{"compound": "TlGeTe2", "space_group": "P21/c", "system": "(001) surface", "method": "r²SCAN+rVV10", "surface energy per unit area [J/m2]": 0.26}
{"compound": "Al2Si2O7", "space_group": "C2/m, monoclinic", "system": "(010) facet, 8.1 Å thick", "method": "WC", "remark": "doubtful: it includes the strain energy of another functional's geometry", "surface energy per unit area [J/m2]": 1.28}
{"compound": "NiZnAl4", "space_group": "I41/amd", "system": "(111) surface, no spin", "method": "r²SCAN", "surface energy per unit area [J/m2]": 1.44}
{"compound": "Bi2ZnBa2", "space_group": "Cmc2_1, orthorhombic", "system": "(100) facet, 7.3 Å thick", "method": "r²SCAN", "remark": "doubtful: it includes the strain energy of another functional's geometry", "surface energy per unit area [J/m2]": 0.54}